Computed values

crystal; symmetry; functional; result
Pb3TlCa4; P4/mmm, tetragonal; r²SCAN; worst-axis resistivity scaling figure of merit ρ0 × λ 30.7 ×10⁻¹⁶ Ω m²
Sc5ZrNi4; P4/mmm; r²SCAN; worst-axis resistivity scaling figure of merit ρ0 × λ 20.1 ×10⁻¹⁶ Ω m²
Pt2GdSi2; P4/nmm, tetragonal; r²SCAN; worst-axis resistivity scaling figure of merit ρ0 × λ 22.7 ×10⁻¹⁶ Ω m²
CaCuSi3; I4mm; r²SCAN; worst-axis resistivity scaling figure of merit ρ0 × λ 55.2 ×10⁻¹⁶ Ω m²
Ba8RhIn2; C2/m; r²SCAN; "worst-axis resistivity scaling figure of merit ρ0 × λ 104 ×10⁻¹⁶ Ω m²; spin polarization of the current 32 %"
PtNiCa2O6; P2_1/c, monoclinic; r2SCAN+U; "worst-axis resistivity scaling figure of merit ρ0 × λ 63.4 ×10⁻¹⁶ Ω m²; spin polarization of the current 100 %"
Ga3PdY3Si2; P-62m, hexagonal; r²SCAN; worst-axis resistivity scaling figure of merit ρ0 × λ 24.9 ×10⁻¹⁶ Ω m²
ScGa6; P4/nbm; r²SCAN; worst-axis resistivity scaling figure of merit ρ0 × λ 35.9 ×10⁻¹⁶ Ω m²